orthorhombic Ta₆VRu₅ in Cmmm was studied in r2SCAN, where its Fermi-level density of states equals 0.66 per eV per atom.
hexagonal Sc₃CoSn in P6₃/mmc was studied in r2SCAN, where its Fermi-level density of states equals 0.27 per eV per atom.
Within r2SCAN+rVV10, monoclinic Pt₂VSe₃ in P2₁/m is found to have a Fermi-level density of states of 0.48 per eV per atom.
Within r2SCAN, rhombohedral ScTaN₂ in R3m is found to have a Fermi-level density of states of 0.004 per eV per atom.
C15 lanthanum dialuminide was studied in r2SCAN, where its Fermi-level density of states equals 0.62 per eV per atom.
Gd5Bi3 in P63/mcm was studied in r2SCAN+rVV10, where its Fermi-level density of states equals 0.37 per eV per atom.
Within r2SCAN, orthorhombic NiRu₅Al₆ in Immm is found to have a Fermi-level density of states of 0.65 per eV per atom.
Within r2SCAN, Mo₂AlC MAX phase is found to have a Fermi-level density of states of 0.43 per eV per atom.
Within r2SCAN, Sc5Au2Sb in I4/mcm is found to have a Fermi-level density of states of 0.89 per eV per atom.
orthorhombic ScMg₅Pt₆ in Cmmm was studied in r2SCAN, where its Fermi-level density of states equals 0.23 per eV per atom.
Within r2SCAN+rVV10, hexagonal Am₃Bi in P6₃/mmc is found to have a Fermi-level density of states of 0.91 per eV per atom.
Within r2SCAN+rVV10, monoclinic La₄AsSeS₂ in P2/m is found to have a Fermi-level density of states of 0.45 per eV per atom.
tetragonal TaCu₅Au₄ in P4/mmm was studied in r2SCAN, where its Fermi-level density of states equals 0.36 per eV per atom.
Y3NiAl3Si2 in P-62m was studied in r2SCAN, where its Fermi-level density of states equals 0.40 per eV per atom.
tetragonal ZrNi₂Au in I-4m2 was studied in r2SCAN, where its Fermi-level density of states equals 0.30 per eV per atom.
Within r2SCAN, rhombohedral YPd₂Al in R-3m is found to have a Fermi-level density of states of 0.50 per eV per atom.
tetragonal YAlSi in I4₁md was studied in r2SCAN, where its Fermi-level density of states equals 0.069 per eV per atom.
PdAu4Zn in C2/m was studied in r2SCAN, where its Fermi-level density of states equals 0.24 per eV per atom.
Within r2SCAN, Ti3BO in Cmcm is found to have a Fermi-level density of states of 0.62 per eV per atom.
Li2PaI8 in C2/m was studied in r2SCAN+rVV10, where its Fermi-level density of states equals 0.14 per eV per atom.
Sr4PtI4 in C2/m was studied in r2SCAN+rVV10, where its Fermi-level density of states equals 0.21 per eV per atom.
tetragonal Ir₂ZnSi in P4/mmm was studied in r2SCAN, where its Fermi-level density of states equals 0.32 per eV per atom.
hexagonal Ho₅Si₃C in P6₃/mcm was studied in r2SCAN, where its Fermi-level density of states equals 0.70 per eV per atom.
Within r2SCAN, trigonal EuRuTeO₆ in P-31c is found to have a Fermi-level density of states of 0.52 per eV per atom.
Within r2SCAN, tetragonal La₂MgAg₄Sn₃ in P-4m2 is found to have a Fermi-level density of states of 0.37 per eV per atom.
Within r2SCAN, Pd15AgSn4 in P4/mmm is found to have a Fermi-level density of states of 0.59 per eV per atom.
Y4CuSe3 in Cmmm was studied in r2SCAN, where its Fermi-level density of states equals 0.61 per eV per atom.
Within r2SCAN, rhombohedral Co₂IrAl₄ in R-3m is found to have a Fermi-level density of states of 0.59 per eV per atom.
Within r2SCAN, rhombohedral Ag₃Bi₃AlS₈ in R-3m is found to have a Fermi-level density of states of 0.29 per eV per atom.
Within r2SCAN, orthorhombic Ni₂Pt in Immm is found to have a Fermi-level density of states of 1.12 per eV per atom.
Rh7Pt5 in C2/m was studied in r2SCAN, where its Fermi-level density of states equals 1.53 per eV per atom.
Within r2SCAN+rVV10, BaSnAs in P4/nmm is found to have a Fermi-level density of states of 0.37 per eV per atom.